DFT results

Ba3CoRu2O9 (space group Cmcm), at 300 K by r2SCAN+U => 50% thermal conductivity accumulation frequency at 100 nm grain size 66 cm^-1, 90% thermal conductivity accumulation frequency at 100 nm grain size 251 cm^-1
SnInAgSe<sub>4</sub> (space group No. 82) by r2SCAN+rVV10 and r2SCAN => elastic constant C<sub>16</sub> 0.5 GPa
ZnN<sub>6</sub> (space group No. 14), +1.5% biaxial strain in the (100) plane by CHGNet 0.3.0+D3(BJ) (machine-learned potential) => atomic volume 13 Å³ per atom
BiAuCaSr (space group No. 216) by PET-OMAD-S (machine-learned potential) => bulk modulus 42 GPa
AlTl<sub>4</sub>F<sub>7</sub> (space group No. 12) by r2SCAN+rVV10 => effective mass of holes at an angle of 7° to [10−1] 2.0 m₀, hole effective mass along b 2.2 m₀, effective mass of holes at an angle of 3° to [101] 7.8 m₀
UScCsS<sub>5</sub> (space group No. 63) by r2SCAN+rVV10 shifted to the HSE06 gap => calculated onset–gap separation (E<sub>onset</sub> − E<sub>gap</sub>) 0.14 eV, photon energy hν at the 10 per micron onset of direct absorption 2.72 eV, direct optical absorption coefficient α at λ = 589 nm 0.00 per μm, ideal PCE at 0.5 μm absorber thickness (direct transitions only) 11.9 %
Ba3Rh2WO9 (space group P63/mmc) by DFT-r2SCAN => ∂E<sub>g</sub>/∂p 10.2 meV/GPa, calculated volumetric deformation potential of the energy gap -1.47 eV, calculated volume deformation potential of the minimum direct band gap -1.47 eV, hydrostatic bulk modulus 144 GPa
CeO<sub>2</sub>H<sub>2</sub>F (space group No. 11) by r2SCAN+U => n(H 1s) per atom summed over filled states 0.3, barycentre of the filled part of the H 1s band referenced to the valence band edge E<sub>v</sub> -7.79 eV, n(F 2p) per atom summed over filled states 5.5, barycentre of the filled part of the F 2p band referenced to the valence band edge E<sub>v</sub> -5.78 eV
Ti<sub>2</sub>WZr<sub>2</sub>C<sub>5</sub> (space group No. 160), -1% uniaxial strain along [0001] by DFT-r2SCAN => unit-cell parameter a 3.183 Å, length of lattice vector c 38.50 Å, volumetric mass density 7.698 g/cm^3, average nearest-neighbor distance 2.225 Å, shortest bond length from W to its first coordination sphere 2.195 Å, longest W–X distance (X = first-shell neighbor) 2.199 Å
VTiGe<sub>2</sub>Si<sub>2</sub> (space group No. 5), on the lattice of TiNbGe2Si2 by DFT (LDA) => electronic density of states near the Fermi level (within about 0.2 eV) 0.433 states/eV per atom
InMnF<sub>3</sub> (space group No. 221) by DFT-HSE06 => calculated minimum vertical gap between the valence and conduction bands 3.94 eV
ordered Cs<sub>0.75</sub>K<sub>0.25</sub>S (space group No. 71) by DFT-HSE06 => calculated minimum vertical gap between the valence and conduction bands 2.57 eV, calculated band gap with SOC 2.43 eV
AlCoGe (space group No. 62) by PBEsol+DMFT at 600 K with a fixed double counting, paramagnetic => charge gap of the paramagnetic DMFT solution 0.0 eV, DMFT quasiparticle mass enhancement m*/m<sub>b</sub> 1.24, γ per formula unit (DMFT) 5.8 mJ/(mol K²), maximum DMFT instantaneous local moment √⟨m_z²⟩ 1.33 μB, largest long-lived local moment along one axis in paramagnetic DMFT 0.12 μB
ReLiCsCl<sub>6</sub> (space group No. 149) by r2SCAN+rVV10 shifted to the HSE06 gap => static index of refraction (electronic only) 1.75, optical dielectric constant 3.08, real part of the complex refractive index at 589 nm 1.80, optical birefringence (λ → ∞) 0.004, birefringence Δn at 589 nm 0.012, Abbe number V<sub>d</sub> 22
fluorite CdF2 (space group Fm-3m), holes by HSE06 + spin-orbit coupling => thermoelectric power at 600 K and a carrier density of 1e+18 cm⁻³ 870 uV/K, thermoelectric power at 600 K and a carrier density of 1e+19 cm⁻³ 672 uV/K, thermoelectric power at 600 K and a carrier density of 1e+20 cm⁻³ 474 uV/K, thermoelectric power at 600 K and a carrier density of 1e+21 cm⁻³ 277 uV/K
Y<sub>4</sub>SbAs<sub>2</sub>Te (space group No. 10) by r2SCAN+rVV10 => real relative permittivity (n² − k²) at 633 nm 9.0, imaginary dielectric function ε<sub>2</sub>(633 nm) 7.0
Na3Li3Cr2F12 (space group Ia-3d), at 300 K by r2SCAN+U => lattice thermal conductivity 2.0 W m-1 K-1, κ<sub>lat</sub> without phonon-isotope scattering 2.1 W m-1 K-1, κ<sub>lat</sub> (grain size 100 nm) 1.8 W m-1 K-1, lattice thermal diffusivity (D<sub>lat</sub>) 0.67 mm²/s, volumetric heat capacity at constant volume 2.94 MJ/(m³ K), anharmonic phonon linewidth as a percentage of phonon frequency (weighted by heat capacity) 4.8
vertical magnesium iodide/antimony triiodide heterostructure of monolayers by r2SCAN+rVV10 with HSE06 band edges => CBO (MgI<sub>2</sub> relative to SbI<sub>3</sub>) 1.53 eV
SnGa<sub>2</sub>ZnN<sub>4</sub> (space group No. 7) by DFT-r2SCAN => formation energy per atom -0.4 eV per atom
SrCrO<sub>4</sub> (strontium chromate) (space group No. 14), (011) surface plane, terminated by O over O and Sr, from the bulk band edges by DFT-HSE06 => surface electron affinity (EA) 4.0 eV
Mn<sub>2</sub>Tm (space group No. 194) by DFT-r2SCAN => free-carrier plasma energy without interband screening 1.06 eV, minimum unscreened plasma energy over polarizations 0.96 eV, energy of the lowest plasmon mode 14.30 eV, plasmonic FOM (−Re ε/Im ε) at 633 nm 0.08, solar-weighted absorptance of an optically thick sample 46 %, luminous transmittance of a 10 nm thick film 30 %
BeSiAsP (space group No. 24), V<sub>Si</sub> by r2SCAN with HSE06 band edges (remark: further charges may be stable) => PL FWHM (300 K, electron capture, initial charge +1) 0.34 eV
C<sub>12</sub>H<sub>22</sub>CaO<sub>14</sub> (calcium gluconate) (space group No. 5), free carriers (electrons) by r2SCAN + spin-orbit coupling (remark: The electrons are so heavy that they may hop rather than move in bands, which the calculation assumes) => thermoelectric power at 900 K and a carrier density of 1e+18 cm⁻³ -756 uV/K, thermoelectric power at 900 K and a carrier density of 1e+19 cm⁻³ -558 uV/K, thermoelectric power at 900 K and a carrier density of 1e+20 cm⁻³ -359 uV/K, thermoelectric power at 900 K and a carrier density of 1e+21 cm⁻³ -156 uV/K
FeTaO<sub>4</sub> (iron(III) tantalate) (space group No. 26) by DFT-HSE06 => calculated electronic band gap 3.5 eV
TaTi<sub>7</sub>C<sub>8</sub> (space group No. 225) by DFT-r2SCAN => interband ε<sub>2</sub> at 0.5 eV 12, interband ε<sub>2</sub> at 0.75 eV 9.3, interband ε<sub>2</sub> at 1 eV 9.2, interband ε<sub>2</sub> at 1.25 eV 12, interband ε<sub>2</sub> at 1.5 eV 17, interband ε<sub>2</sub> at 2 eV 17
NaZnSO<sub>4</sub>F (space group No. 15), (100) surface plane, terminated by O over O and NaZnSF by DFT-r2SCAN => energy of occupied surface states above the valence band maximum 0.11 eV, onset of empty surface states below the bulk CB edge 0.11 eV, isotropic surface stress f (tensile positive) 1.0 N/m
SnPt<sub>2</sub>VCa (space group No. 119) by DFT-PBEsol => lowest ω<sub>opt</sub>(Γ) (< 0 if imaginary) 81.18 cm^-1
In<sub>2</sub>O<sub>3</sub> (indium sesquioxide) (space group No. 194), at 4 GPa by DFT-PBEsol => lowest ω<sub>opt</sub>(Γ) (< 0 if imaginary) 66.91 cm^-1
C<sub>10</sub>H<sub>10</sub>CdCl<sub>4</sub>N<sub>2</sub> (space group No. 15) by r2SCAN+rVV10 => elastic constant C<sub>44</sub> 3.1 GPa, elastic constant C<sub>55</sub> 23.8 GPa, elastic constant C<sub>66</sub> 4.5 GPa, elastic constant C<sub>15</sub> 14.4 GPa, elastic constant C<sub>25</sub> 3.6 GPa, elastic constant C<sub>35</sub> 17.8 GPa
F-43m LiAlGe(110) with a Fm-3m potassium telluride (110) overlayer, coincidence cell 2 by r2SCAN+rVV10 => work of separation 0.457 J/m^2, shortest interatomic distance across the interface 2.68 Å, dipole potential step across the interface -1.38 eV
A-site-ordered perovskite Mn<sub>4</sub>Cu<sub>3</sub>CaO<sub>12</sub>, at 300 K by r2SCAN+U => κ<sub>lat</sub> without phonon-isotope scattering 17 W m-1 K-1, volumetric heat capacity at constant volume 3.33 MJ/(m³ K), anharmonic phonon linewidth as a percentage of phonon frequency (weighted by heat capacity) 1.0, 100 × F<sub>cubic</sub>/F<sub>harmonic</sub> at classical thermal displacements 14
GaCl<sub>3</sub> (gallium(III) chloride) (space group No. 14), (100) surface plane, against: GaAs by r2SCAN+rVV10 (remark: about 0.4 eV less on a face of like energy) => surface semilocal IP 8.42 eV, surface electron affinity χ from a semilocal functional 3.97 eV